DFT results

We ran self-consistent phonons (a learned potential corrected by r2SCAN, on DFT's structure as the potential relaxed it when warm) on In3Te2 [R-3m] (temperature: 300) and found that its static frequency of the softest supercell mode at 300 K from SCPH with an r2SCAN-corrected MLIP is 28 cm-1, its SCPH static frequency of the lowest cell-doubling phonon at 300 K with an r2SCAN-corrected MLIP is 30 cm-1, its static-limit frequency of the softest q = 0 optical phonon at 300 K from SCPH with a machine-learned force field corrected to r²SCAN is 51 cm-1, its degree of anharmonicity at 300 K with zero-point vibrations included (SCPH, ML potential corrected to r2SCAN) is 0.37, its vibrational free energy at 300 K from SCPH with an r2SCAN-corrected potential is -82.1 meV atom⁻¹ and its S_vib (300 K, SCPH, r2SCAN-corrected MLIP) is 258.0 J/(mol K).